At the Boltzmann equation in PBEsol level, Ga2Te5 (digallium pentatelluride) (space group No. 87) (temperature: 300) shows an average lattice thermal conductivity at 300 K from the Boltzmann transport equation (PBEsol) of 2.43 W/(m K), a lattice thermal conductivity along the least conductive direction at 300 K (BTE, PBEsol) of 2.11 W/(m K), a max/min anisotropy ratio of κ_lat at 300 K from Boltzmann transport calculations using the PBEsol functional of 1.45, a phonon ⟨Γ/ω⟩ at 300 K (PBEsol, BTE) of 1.36 % and a relative contribution of phonon coherences to the lattice thermal conductivity at 300 K (BTE, PBEsol) of 1.84 %. At the r2SCAN+rVV10 level, amorphous Zr87Ti13 oxide (remark: a learned potential made the glass; this method failed its lab check; its conductivities tend to be low) shows a κ_AF at 100 K of 0.512 W/(m K), a κ_AF at 150 K of 0.740 W/(m K), a κ_AF at 200 K of 0.904 W/(m K), a κ_AF at 250 K of 1.02 W/(m K), a κ_AF at 400 K of 1.20 W/(m K) and a κ_AF at 500 K of 1.25 W/(m K). According to r2SCAN+U, a (100)-oriented surface of K2PbNi(NO2)6 (potassium lead hexanitronickelate(II)) (space group No. 202) (top layer 2 O, then a half layer of K and N) has a position of filled surface states above the valence band edge of 0.49 eV, a depth of empty surface states below the conduction band minimum of 0.23 eV and an isotropic part of the surface stress tensor (positive for tension) of 0.2 N/m. At the DFT (r2SCAN) level, the NiAs–6H-SiC(000-1) interface shows an interfacial energy of 1.29 J m-2. According to PBEsol+DMFT at 600 K with U = 12 eV, 2H-BaCoO3 (space group P63/mmc) (u: 12.0, double counting: following, kelvin: 600) has a relative DMFT spectral weight of the magnetic ions at the poorer gap edge (taken as 0 for no gap or a gap set by a wide band) of 0.00 %. At the r2SCAN+U level, O7 P2 V1 (space group No. 15) shows a shear modulus μ of 39.0 GPa, a Young's modulus of elasticity of 84.0 GPa, a Poisson's ratio of 0.08, a ρ_calc of 3.09 g/cm³, a B of 28.5 GPa and a universal anisotropy index A^U of 0.91. At the DFT (r2SCAN) level, NbMnCo2 intermetallic (space group No. 225) shows a N(E_F) of 0.48 per eV per atom. According to DFT (r2SCAN), Ge1 O4 Si1 (space group No. 65) has a lowest zone-centre optic mode frequency (negative when imaginary) of 196.0 cm^-1, an average κ_L at 300 K of 54.65 W/(m K) and an isotopically pure lattice thermal conductivity κ_pure at 300 K, averaged over x, y and z of 57.41 W/(m K). At the BEEF-vdW level, NiCu2 intermetallic (space group No. 139) shows a lowest zone-centre optic mode frequency (negative when imaginary) of 150.3 cm^-1. According to DFT (r2SCAN), MgPt2Au intermetallic (space group No. 123) has an ε_2^inter(0.5 eV) of 56, an ε_2^inter(0.75 eV) of 36, an ε_2^inter(1 eV) of 24, an ε_2^inter(1.25 eV) of 25, an ε_2^inter(1.5 eV) of 30 and an ε_2^inter(2 eV) of 21. According to DFT (r2SCAN), strontium indium fluoride (Sr3In2F12) (space group No. 127) has a K/μ of 3.26, a longitudinal speed of sound of 4.45 km/s, a S-wave velocity V_S of 2.08 km/s, a Debye sound velocity v_D of 2.34 km/s, a Debye temperature θ_D of 294 K and a minimum lattice thermal conductivity of 0.85 W/(m K). According to r2SCAN+rVV10, potassium cerium uranium telluride (K3CeU2Te6) (space group No. 12) has a magnetization M of 0.00 μB/atom. At the DFT (r2SCAN) level, zirconium tantalum nitride (ZrTaN3) (space group No. 62) shows an elastic constant C44 of 111 GPa, an elastic constant C55 of 114 GPa and an elastic constant C66 of 135 GPa. At the DFT (r2SCAN) level, Ca2 N2 Se1 (space group No. 2) shows a V_zz(Se) of 3.00 ×10²¹ V/m² and a η_Q(Se) of 0.38. According to DFT-PBEsol, Hf1 S1 Te1 (space group No. 12) has a shear modulus μ of 18 GPa and a Young's modulus of elasticity of 43 GPa. At the r2SCAN+rVV10 level, cesium silver palladium bromide (Cs3Ag2PdBr9) (space group No. 164) shows a formation energy of -1.13 eV/atom.